First-principles data

lead titanate in No. 148 was studied in HSE06 hybrid DFT, where its theoretical band gap equals 3.16 eV. Within r2SCAN meta-GGA, a (010)-oriented surface of Al2 Ti1 in No. 59 (film 5.6 angstroms in thickness) is found to have a theoretical band gap of 0.00 eV. Within r2SCAN+U+rVV10, Tl2TiF6 in P-3m1 is found to have a theoretical band gap of 4.02 eV. Within HSE06 hybrid DFT, Ba3 F3 Se1 in No. 148 is found to have a theoretical band gap of 0.93 eV. Cd3SSe2 in Cmc21 (on the lattice of Hg3SSe2) was studied in HISS, where its theoretical band gap equals 2.16 eV. Rh1 Zn4 Zr5 in No. 123 was studied in HISS, where its theoretical band gap equals 0.00 eV. nickel germanate in No. 227 was studied in PBEsol+DMFT, where its theoretical band gap equals 3.96 eV. HfNb2TaC4 in Pmmm (on the lattice of TiNb2TaC4) was studied in HSE06 hybrid DFT, where its theoretical band gap equals 0.00 eV. Au1 Ge2 Zr1 in No. 129 (at the lattice parameters of ZrCuGe2) was studied in r2SCAN+D3(BJ)+SOC, where its theoretical band gap equals 0.00 eV. Fe1 Pt3 in No. 194 was studied in r2SCAN meta-GGA, where its theoretical band gap equals 0.00 eV. Within HSE12+SOC, CsYHgF6 in P312 is found to have a theoretical band gap of 5.91 eV. ordered Al0.5Ga0.5Te in No. 123 (superlattice, 1/1 stacking) was studied in r2SCAN meta-GGA, where its theoretical band gap equals 0.00 eV. Within RS-DDH, HfSeCl2 in R3m is found to have a theoretical band gap of 2.21 eV. hexagonal close-packed aluminum (under +2.4% shear between [1-100] and [0001]) was studied in r2SCAN meta-GGA, where its theoretical band gap equals 0.00 eV. In experiments on unstrained Al (phase not stated), the band gap is 0 eV (a metal, no gap). Within HSE06 hybrid DFT, Ac1 F4 Rb1 in No. 123 is found to have a theoretical band gap of 8.39 eV. Within MN15, Bi4 K1 Rb3 Sr4 in No. 107 (+1.2% biaxial strain parallel to (001)) is found to have a theoretical band gap of 1.82 eV. Within GGA-PBEsol, Cr1 N4 Nb1 V2 in No. 160 is found to have a theoretical band gap of 0.00 eV. Within r2SCAN+rVV10, MoNi5 in P-62m is found to have a theoretical band gap of 0.00 eV. Ag2 Ba1 Br8 in No. 97 was studied in HSE06 hybrid DFT, where its theoretical band gap equals 0.00 eV. zinc diarsenide in No. 98 was studied in HSE06 hybrid DFT, where its theoretical band gap equals 1.10 eV. As measured, ZnAs2 (P21/c) has a band gap of 0.9 eV (298 K). In4 Ti7 in No. 166 (-0.5% [0001] uniaxial strain) was studied in BEEF-vdW, where its theoretical band gap equals 0.00 eV. Al2 Ga1 N4 Y1 in No. 65 was studied in HSE06 hybrid DFT, where its theoretical band gap equals 3.26 eV. As2 Nb2 P1 in No. 8 (at the lattice parameters of Mo2As2P) was studied in rMS-RPBEl, where its theoretical band gap equals 0.00 eV. Within HSE06 hybrid DFT, Al2 As7 Ga2 In3 in No. 119 is found to have a theoretical band gap of 1.10 eV.